Computed values

trigonal HfZr2Se6 [P-31m, #162]
functional: r2SCAN+rVV10
11 component of the elastic stiffness tensor in Voigt notation: 121 GPa
12 component of the elastic stiffness tensor in Voigt notation: 24.6 GPa
13 component of the elastic stiffness tensor in Voigt notation: 8.9 GPa
33 component of the elastic stiffness tensor in Voigt notation: 37.7 GPa
44 component of the elastic stiffness tensor in Voigt notation: 11.3 GPa
15 component of the elastic stiffness tensor in Voigt notation: 3.3 GPa

half-Heusler ScNiBi [F-43m], interstitial H, in the growth that favours it most
functional: r2SCAN with HSE06 band edges
remark: further charges may be stable
formation energy (EF = Eg/2): 1.60 eV